HSE06 predicts that Mg2PbHg4Se7 (R3m) has a unit-cell volume (hexagonal axes, 42 atoms) of 1254 Å³.
SevenNet-0 (machine-learned potential) gives Hf2ZrGeO8 (C2/m) (remark: doubtful: it relaxed to a cell whose proportions differ from the given one's by over 8%) a unit-cell volume (Z = 2) of 265.5 Å³ and a volume per atom of 11.06 Å³.
MACE-MPA-0 (a learned potential that was trained on PBE), at its own relaxed structure and not DFT's gives AlB2-type NbB2 (P6/mmm) a unit-cell volume (3 atoms) of 28.62 Å³ and a volume per atom of 9.540 Å³.
HSE12s predicts that YGe2 (I41/amd) has a unit-cell volume (12 atoms) of 259.3 Å³.
PBE gives KLaTe2 (R-3m) a unit-cell volume (hexagonal axes) of 476.3 Å³, a number of atoms in the cell of 12 and a volume per atom of 39.69 Å³.
r²SCANh predicts that FeAl2O4 (Fd-3m) has a unit-cell volume (Z = 8) of 535.4 Å³.
r²SCAN+rVV10 gives K2Ag2Mg3Br10 (C2/m) a unit-cell volume (34 atoms) of 900.3 Å³.
optB88-vdW predicts that Cd2HgSeTe2 (C2) has a unit-cell volume (12 atoms) of 359.6 Å³.
r2SCAN predicts that KSnCl3 (Pnma) has a unit-cell volume of 571.8 Å³ and a number of formula units Z of 4.
optB88-vdW predicts that CaTi2Ir2 (I4/mmm) has a unit-cell volume of 195.0 Å³, a number of atoms in the cell of 10 and a volume per atom of 19.50 Å³.
r²SCAN+rVV10 predicts that MgInBr3 (Pnma) has a unit-cell volume of 563.0 Å³ and a number of atoms in the cell of 20.
r²SCAN+rVV10 gives KRh2PS (Pnma) a unit-cell volume of 389.4 Å³ and a number of atoms in the cell of 20.
r2SCAN predicts that BaRuO4 (I41/a) has a unit-cell volume (Z = 4) of 400.6 Å³.
PET-MAD-S 1.6 (machine-learned potential) gives TaVO5 (Pm) a unit-cell volume (Z = 1) of 87.05 Å³ and a volume per atom of 12.44 Å³.
GFN1-xTB (tight binding) gives InP (P42/mnm) a unit-cell volume (Z = 4) of 226.6 Å³.
r²SCAN+rVV10 predicts that Ti4C3 (C2/m) has a unit-cell volume (14 atoms) of 160.4 Å³.
r2SCAN predicts that Au7Sn2C (P-31m) has a unit-cell volume of 189.5 Å³, a number of atoms in the cell of 10 and a volume per atom of 18.95 Å³.
HSE06 gives La3SnN (Pm-3m) a unit-cell volume (5 atoms) of 132.6 Å³.
PBEsol gives Cd4ZnS4Se (R3m) a unit-cell volume (hexagonal axes, 30 atoms) of 726.5 Å³.
LDA predicts that antiperovskite Ca3SnO has a unit-cell volume (Z = 1) of 104.8 Å³ and a volume per atom of 20.95 Å³.
MACE-MPA-0 (machine-learned potential) gives Hg2SiGeO6 (R-3) a unit-cell volume (hexagonal axes) of 322.0 Å³ and a number of atoms in the cell of 30.
TM predicts that CaMn2As2 (P-3m1) (remark: not the ground state) has a unit-cell volume (5 atoms) of 93.52 Å³.
r2SCAN gives Sr2GaOsO6 (Fm-3m) a unit-cell volume of 479.2 Å³ and a number of formula units Z of 4.
r²SCAN+rVV10 predicts that CaAlC2 (P21/m) has a unit-cell volume of 639.8 Å³, a number of atoms in the cell of 48 and a volume per atom of 13.33 Å³.
r²SCAN+SOC predicts that Cu3Au-type HfRh3 has a unit-cell volume (Z = 1) of 60.00 Å³.
r2SCAN gives SrHf4(PO4)6 (R-3) a unit-cell volume (hexagonal axes, 105 atoms) of 1526 Å³ and a volume per atom of 14.53 Å³.
r²SCAN+rVV10 gives In2S3 (indium sulfide) (I41md) a unit-cell volume (Z = 4) of 596.4 Å³.
PBEsol predicts that BaMnOsO6 (P312) has a unit-cell volume of 127.3 Å³ and a number of atoms in the cell of 9.
r²SCAN+U+rVV10 predicts that K2AgV2F14 (P21) has a unit-cell volume of 543.0 Å³ and a number of formula units Z of 2.
SG4 gives AgGeSiP3 (P1) a unit-cell volume of 117.8 Å³, a number of atoms in the cell of 6 and a volume per atom of 19.64 Å³.
MACE-MPA-0 (machine-learned potential) gives ZrSiO4 (zirconium silicate) (F-43m) a unit-cell volume of 579.2 Å³ and a number of formula units Z of 4.
r2SCAN gives Ba2CaH6 (P-3m1) a unit-cell volume of 145.4 Å³ and a number of atoms in the cell of 9.